Sr6Pt2N (P21/c) by r2SCAN -> bulk modulus 32 GPa
Ta8Zn (I4/mmm) by PBEsol -> bulk modulus 195 GPa
La6CS5 (C2/m) by r2SCAN -> bulk modulus 84 GPa
In3Ti (I4/mmm) by r2SCAN -> bulk modulus 83 GPa
Ti4AlGe (I422) by PBEsol -> bulk modulus 126 GPa
NiPdRb2H6 (P-3m1) by PBEsol -> bulk modulus 28 GPa
ordered Mg0.75Zn0.25Sb (P2_1) by r2SCAN+rVV10 -> bulk modulus 45 GPa
Bi3Ba6P (P2_1/c) by r2SCAN+rVV10 -> bulk modulus 25 GPa
Al9Mn2Sr (P6/mmm) by r2SCAN -> bulk modulus 73 GPa
AlInBeTe2Se2 (C2) by r2SCAN -> bulk modulus 41 GPa
MgRa2O2F2 (I4/mmm) by r2SCAN -> bulk modulus 69 GPa
Sc4SiSeS2 (P2/m) by r2SCAN -> bulk modulus 91 GPa